Calculated properties

r2SCAN meta-GGA predicts that monoclinic H6Rb4Zn (Cm) has an EFG Vzz (Zn) of -1.95 ×10²¹ V/m², a ηQ(Zn) of 0.32, an absolute value of eQV_zz/h at the zinc nucleus of 5.76 MHz and a max. NQR freq. (Zn) of 1.69 MHz. r2SCAN meta-GGA predicts that monoclinic B7CsH2O12 (C2/c) has an EFG Vzz (Cs) of 4.89 ×10²¹ V/m², a ηQ(Cs) of 0.15, an absolute value of eQV_zz/h at the cesium nucleus of 0.406 MHz, a max. NQR freq. (Cs) of 0.087 MHz, an EFG Vzz (H) of 3.50 ×10²¹ V/m² and a ηQ(H) of 0.06. r2SCAN+U+rVV10 predicts that trigonal CsI6ScV (P312) has an EFG Vzz (I) of -20.6 ×10²¹ V/m², a ηQ(I) of 0.27, an absolute value of eQV_zz/h at the iodine nucleus of 343 MHz and a max. NQR freq. (I) of 101 MHz. r2SCAN+U gives monoclinic CrLi2O4V (P2/m) an EFG Vzz (Cr) of 1.09 ×10²¹ V/m², a ηQ(Cr) of 0.80, an absolute value of eQV_zz/h at the chromium nucleus of 3.94 MHz, a max. NQR freq. (Cr) of 2.17 MHz, an EFG Vzz (V) of 6.77 ×10²¹ V/m² and a ηQ(V) of 0.94. r2SCAN meta-GGA gives tetragonal Au3InMg4Sr2 (P-4m2) an EFG Vzz (Sr) of 1.43 ×10²¹ V/m², a ηQ(Sr) of 0.46, an absolute value of eQV_zz/h at the strontium nucleus of 10.6 MHz, a max. NQR freq. (Sr) of 1.73 MHz, an EFG Vzz (In) of -13.7 ×10²¹ V/m² and a ηQ(In) of 0.00. r2SCAN meta-GGA predicts that tetragonal AlGeY (I4/mmm) has an EFG Vzz (Ge) of 2.21 ×10²¹ V/m², a ηQ(Ge) of 0.00, an absolute value of eQV_zz/h at the germanium nucleus of 10.5 MHz and a max. NQR freq. (Ge) of 1.75 MHz. r2SCAN+rVV10 gives Li2CeAcSe4 (P2/m) an EFG Vzz (Ac) of 8.08 ×10²¹ V/m² and a ηQ(Ac) of 0.43. r2SCAN meta-GGA gives tetragonal IrLa2Pd3Sb4 (P-4m2) an EFG Vzz (La) of -1.50 ×10²¹ V/m², a ηQ(La) of 0.39, an absolute value of eQV_zz/h at the lanthanum nucleus of 7.45 MHz and a max. NQR freq. (La) of 1.57 MHz.